Calculations on orthorhombic TiGe3 (space group Cmcm) with r²SCAN yield a density ρ of 6.29 g/cm3, an E_compound − E_competing phases of 99 meV/atom, a cohesive energy per atom of 4.31 eV per atom and a D(EF) of 0.27 per eV per atom.
Calculations on monoclinic AlSc2N3 (space group P2_1/m) with PET-OMAD-S (machine-learned potential) (remark: without LO-TO splitting) yield a highest phonon wavenumber at q = 0 (without LO–TO splitting) of 707 1/cm.
With PET-OMAD-S (machine-learned potential), we obtain for trigonal Cu2Mg2Ca3As4 (space group P-3m1) a c44 of 38.84 GPa, a Poisson's ratio (Voigt–Reuss–Hill average) of 0.220, a polycrystalline longitudinal sound velocity of 5.104 km s⁻¹, an aggregate shear-wave velocity VS of 3.060 km s⁻¹ and a Debye temperature from elastic wave velocities of 366.4 K.
With r²SCAN, we obtain for rhombohedral In2MgGeO6 (space group R3) a modulus of elasticity in shear of 86.7 GPa, an E of 221 GPa, a ν of 0.28, a density ρ of 6.38 g/cm3, a bulk modulus −V(∂P/∂V) of 160 GPa and a universal anisotropy index A^U of 0.25.
With r²SCAN, we obtain for orthorhombic Au14CuSi (space group Amm2) a g(EF) of 0.30 per eV per atom.
With r2SCAN+U, we obtain for orthorhombic Mn2Sr2O5 (010) (space group Pbam) (a half-occupied layer of O termination above O and Mn, from the bulk band edges) an E_vac − E_VBM of 5.69 eV.
Calculations on C5H9N3O2 (space group P21/c) with r2SCAN+rVV10 yield an average atomic basin volume of carbon from Bader analysis of 7.1 Å^3, an average atomic basin volume of hydrogen from Bader analysis of 6.4 Å^3, an average atomic basin volume of oxygen from Bader analysis of 18.4 Å^3 and an average atomic basin volume of nitrogen from Bader analysis of 10.2 Å^3.
Calculations on tetragonal V2Ba4O8Te (space group I-42d) with r²SCAN yield a ΔHf of -2.92 eV per atom.
With r²SCAN, we obtain for CrRh5Al4 (space group P4/mmm) a computed VBM–CBM gap of 0.00 eV.
With r2SCAN+U, we obtain for CsZnPuCl6 (space group P312) a computed smallest valence-to-conduction band separation at the same k-point of 2.00 eV and a computed band-gap energy (incl. SOC) of 1.86 eV.
With r²SCAN, we obtain for tetragonal AgCu3 (space group P4/mmm) a principal EFG component Vzz at the Ag site of 0.45 ×10²¹ V/m² and an electric field gradient asymmetry η at the silver nucleus of 0.00.
With r²SCAN, we obtain for cubic double perovskite OsLuBa2O6 a mean net atomic charge of Ba from Bader analysis of 1.58 e, a mean net atomic charge of Lu from Bader analysis of 2.17 e, a mean net atomic charge of Os from Bader analysis of 2.34 e and a mean net atomic charge of O from Bader analysis of -1.28 e.
Calculations on K2CaVCl6 (space group Fm-3m) with r2SCAN+U+rVV10 yield a ΔHf of -2.18 eV per atom.
With r2SCAN+rVV10, we obtain for tetragonal GaAgSiSe4 (space group I-4) a principal EFG component Vzz at the Si site of 0.90 ×10²¹ V/m², an electric field gradient asymmetry η at the silicon nucleus of 0.00, a principal EFG component Vzz at the Se site of -24.3 ×10²¹ V/m² and an electric field gradient asymmetry η at the selenium nucleus of 0.85.
Calculations on Pt3V on an amorphous ZrO2 substrate with r²SCAN (remark: a learned potential made the glass) yield a vacuum WF of the gate electrode with the dielectric removed of 4.717 eV and an unrelaxed W_sep of 2.321 J m⁻².
With r²SCAN, we obtain for tetragonal Be3Au4 (space group I4/mmm) an intensity reflection coefficient at 450 nm of 59 %, an intensity reflection coefficient at 550 nm of 74 %, an intensity reflection coefficient at 633 nm of 75 % and an intensity reflection coefficient at 650 nm of 75 %.
Calculations on La6Au5In (space group Immm) with r²SCAN yield a width of the photon-energy range with hyperbolic dispersion of 0.00 eV and an average imaginary part of the interband relative permittivity (800–2500 nm) of 34.
Calculations on monoclinic UCr2Tl2S6 (space group C2/m) with r²SCAN yield a maximum sphere-projected spin moment of 2.83 Bohr magnetons.
With r2SCAN+rVV10, we obtain for monoclinic SnCrKSe4 (space group Pm) a cell volume per atom of 27.6 Å³ per atom.
Calculations on cubic Ni2O (space group Pn-3m) (u: 13.0, double counting: following, bands: r2scan, kelvin: 600) with r2SCAN+DMFT at 600 K with U = 13 eV yield a share of the density of states projected onto magnetic ions at the poorer gap edge in dynamical mean-field theory (0 if there is no gap or a wide band sets it) of 0.00 %.
With r²SCAN, we obtain for W2Fe3Co (space group P63/mmc) an absorption cross section per unit volume of a small sphere in water from 400 to 700 nm of 10 μm²/μm³ and an absorption cross section per unit volume of a small sphere in water from 700 to 1350 nm of 3.7 μm²/μm³.
Calculations on triclinic InZnHgAgSeS3 (space group P1) with HSEsol yield a computed VBM–CBM gap of 1.23 eV.
Calculations on LaGaSe3 (space group C2/m) with r2SCAN+rVV10 yield an electron effective mass at 18° from the a axis of 0.58 m₀, an electron m* (∥ b) of 0.62 m₀ and a me* at 18° from the ab-plane normal of 0.79 m₀.
With r2SCAN+rVV10, we obtain for tetragonal CdCa4Te5 (space group I4/mmm) a computed VBM–CBM gap of 1.03 eV.